First-principles data

Tl2Ni3PtS6 (P-3m1)
functional: DFT-r2SCAN
enthalpy of formation: -0.50 eV per atom

K<sub>2</sub>ReBr<sub>4</sub>F<sub>2</sub> (C2/m, #12)
functional: r²SCAN+rVV10
electron DOS effective mass: 9.3 m0
N<sub>c</sub> at 300 K: 7.1e+20 cm^-3
gap to the next-higher conduction band in the same spin channel: 0.60 eV
hole effective mass: 3.5 m0
DOS effective mass m*<sub>DOS</sub> (holes): 4.2 m0
VB effective density of states at 300 K: 2.1e+20 cm^-3

Lu<sub>4</sub>Ir<sub>7</sub>Ge<sub>6</sub> (Im-3m, #229)
functional: PBEsol+SOC
λ: 0.25
partial λ of the lowest three phonon branches relative to λ<sub>tot</sub>: 6 %
superconducting transition temperature: 0.00 K
T<sub>c</sub> (anisotropic): 0.00 K
electronic specific heat coefficient γ including electron-phonon enhancement: 19 mJ/(K² mol of formula units)
total density of states at E<sub>F</sub> (spin up + spin down): 0.37 per eV per atom

Zn<sub>3</sub>Hg<sub>2</sub>S<sub>4</sub>Se (I-4m2, #119)
functional: PET-OMat-S (machine-learned potential)
elastic modulus C<sub>44</sub>: 20.18 GPa
ν<sub>H</sub>: 0.347
longitudinal wave speed c<sub>L</sub> in a polycrystal: 3.850 km s⁻¹
isotropic aggregate V<sub>S</sub>: 1.863 km s⁻¹
Debye characteristic temperature from elastic data: 218.1 K

V5Si3 (I4/mcm), interstitial Be
functional: DFT-r2SCAN
interstitial beryllium binding energy: -1.67 eV
change in cell volume induced by one extra beryllium atom: 10.4 Å^3
ΔM<sub>tot</sub> of the cell on adding one Be atom: 0.00 μ_B

InSnCrCl<sub>6</sub> (P3, #143), +3% shear, axes [1-100] and [11-20]
functional: rVV10
remark: doubtful
CBM effective mass: 1.74 m0

La<sub>5</sub>BiSe<sub>4</sub> (Immm, #71)
functional: r²SCAN+rVV10
V<sub>zz</sub>(Bi): -6.01 ×10²¹ V/m²
Bi-site field-gradient asymmetry parameter: 0.21
Bi NQCC (absolute value): 61.3 MHz
position of the highest-frequency peak in the bismuth NQR spectrum: 10.2 MHz

SrCu<sub>2</sub>Sn<sub>2</sub> (I4/mmm, #139)
functional: DFT-r2SCAN
unscreened plasma energy of the conduction electrons: 5.65 eV
lowest bare plasma energy over all polarisations: 5.26 eV
energy of the lowest plasmon mode: 12.43 eV
opaque-surface solar absorptance α<sub>sol</sub>: 44 %
T<sub>vis</sub> of a 10 nm film: 31 %
width of the energy range where the principal components of Re ε differ in sign: 0.00 eV

MoPt<sub>6</sub>Zn (P4/mmm, #123)
functional: DFT-r2SCAN
Mo-site field-gradient asymmetry parameter: 0.00
V<sub>zz</sub>(Zn): 0.95 ×10²¹ V/m²
Zn-site field-gradient asymmetry parameter: 0.00

cesium hexafluoroaurate (R-3, #148), -3% equibiaxial strain in (10-10)
functional: DFT-r2SCAN
static ε<sub>r</sub>: 4.2

ScVO<sub>3</sub> (Ibca, #73), (101) slab
functional: DFT-r2SCAN
E<sub>surf</sub>: 1.40 J m-2

Zr<sub>4</sub>Ni<sub>4</sub>LiAg (P4/m, #83)
functional: SevenNet-l3i5 (machine-learned potential)
shear modulus (VRH average): 35.09 GPa
isotropic Young's modulus in the Voigt–Reuss–Hill (VRH) scheme: 96.07 GPa
highest Γ-point phonon frequency of the simulation cell: 334.6 cm^-1
ΔH<sub>mix</sub> relative to Zr<sub>2</sub>Ni<sub>2</sub>Ag (P4/mbm) and Zr<sub>2</sub>Ni<sub>2</sub>Li (P4/mbm): -6.364 meV atom⁻¹
ν<sub>H</sub>: 0.369
longitudinal wave speed c<sub>L</sub> in a polycrystal: 4.871 km s⁻¹